* NaGe3AsP2 (space group Pmc21): DFT-r2SCAN atomic volume 23.3 Å³/atom
* beta-SrCN2 (space group R-3m), Na replacing Sr: r2SCAN with HSE06 band edges (remark: further charges may be stable) full width at half maximum of the emission band at 300 K for electron capture at charge 0 0.54 eV
* Y2Bi12O14(TeO3)4TeSe2 (100) surface (space group Fmm2): r2SCAN+rVV10 E_vac − E_VBM 4.01 eV
* La2MgSnN (space group P4/mmm): DFT-r2SCAN abs. cross section per particle volume (small sphere in water, 400–700 nm) 15 μm²/μm³, abs. cross section per particle volume (small sphere in water, 700–1350 nm) 6.5 μm²/μm³
* Mo2CoAl9 (space group P1): PBEsol+DMFT maximum long-time d-shell magnetic moment in the paramagnetic phase 0.354 Bohr magnetons, max. instantaneous d moment 1.765 Bohr magnetons
* TiWAl6 (space group P4/mmm): DFT-r2SCAN B0 137 GPa
* BaMg2Zn (space group Cmcm): DFT-r2SCAN abs. cross section per particle volume (small sphere in water, 400–700 nm) 21 μm²/μm³, abs. cross section per particle volume (small sphere in water, 700–1350 nm) 6.1 μm²/μm³
* junction between Ga0.6875In0.3125Sb and InSb0.4375As0.5625 on a (001) InSb0.4375As0.5625 substrate: HSE06+SOC (remark: a layer has next to no gap) ΔEc (InSb0.4375As0.5625 relative to Ga0.6875In0.3125Sb) -0.466 eV, ΔEv (Ga0.6875In0.3125Sb relative to InSb0.4375As0.5625) 0.285 eV, theoretical Eg(In0.3125Ga0.6875Sb) 0.208 eV, theoretical Eg(InAs0.5625Sb0.4375) 0.028 eV
* Pd6PtAg (space group Fm-3m): DFT-r2SCAN abs. cross section per particle volume (small sphere in water, 400–700 nm) 17 μm²/μm³, abs. cross section per particle volume (small sphere in water, 700–1350 nm) 2.8 μm²/μm³
* CrPt2 (space group Immm): DFT-HSE06 (remark: not the ground state; doubtful; without LO-TO splitting) highest phonon wavenumber at q = 0 (without LO–TO splitting) 222 1/cm
* CoNiSi (space group Pnma): r2SCAN+SOC Co orbital magnetic moment (spin quantization axis along a) 0.044 Bohr magnetons
* LaZnGaAl2 (space group I-4m2): DFT-r2SCAN unscreened intraband plasma energy 3.63 eV, lowest principal unscreened plasma frequency 2.70 eV, energy of the lowest plasmon mode 13.30 eV, αs (opaque sample) 37 %, luminous transmittance of a 10 nm thick film 16 %, hyperbolic bandwidth 0.00 eV
* CuNbO3F (space group P-1): Boltzmann equation in the hybrid HSE06 (remark: without scattering by spins) anisotropy factor κ_lat(max)/κ_lat(min) at T = 300 K from the BTE with the HSE06 hybrid functional 2.39, lattice thermal conductivity along the least conductive direction at 300 K (BTE, HSE06) 4.00 W/(m·K), average lattice thermal conductivity at 300 K from the Boltzmann transport equation (HSE06) 7.50 W/(m·K)
* InNbO3 (space group R-3): r2SCAN+rVV10 average on-site force constant of In 44 N/m, average on-site force constant of Nb 479 N/m, average on-site force constant of O 200 N/m
* Fe6CoNi5 (space group P2/m), at a pressure of 9 GPa: MS1 DOS within ~0.4 eV of EF 0.677 states/eV per atom, spin polarization ratio near the Fermi energy -39.18 %, maximum site-projected spin moment 2.704 Bohr magnetons
* LiNO3 (space group R-3c): DFT-r2SCAN αe 7.65, Frohlich coupling strength for holes 11.4, mean energy of the longitudinal polar phonons 66 meV